Task: estimate the r2SCAN+rVV10 result for melt-quenched amorphous hafnium lanthanum oxide (La/(Hf+La) = 0.44) (remark: a learned potential made the glass).
Answer: phonon entropy at room temperature 2.79 k_B per atom and E_ZPE 59.3 meV per atom

Task: estimate the r2SCAN+rVV10 result for melt-quenched amorphous lanthanum titanium zirconium tantalum oxide (Ti/(La+Ti+Zr+Ta) = 0.25, Zr/(La+Ti+Zr+Ta) = 0.1, Ta/(La+Ti+Zr+Ta) = 0.05) (remark: a learned potential made the glass).
Answer: phonon entropy at room temperature 2.75 k_B per atom and E_ZPE 59.6 meV per atom

Q: What does r2SCAN+rVV10 give for amorphous Sb57S43 (remark: a learned potential made the glass)?
A: The phonon entropy at room temperature is 4.85 k_B per atom and the E_ZPE is 27.7 meV per atom.

Q: What does r2SCAN+rVV10 give for melt-quenched amorphous SiBON (36.7 at.% Si, 3.2 at.% B, 24 at.% O and 36.1 at.% N) (remark: a learned potential made the glass)?
A: The phonon entropy at room temperature is 1.32 k_B per atom and the E_ZPE is 111 meV per atom.